r2SCAN meta-GGA run on PbRh₂Sb (space group P6̄m2) finished: theoretical energy gap = 0.00 eV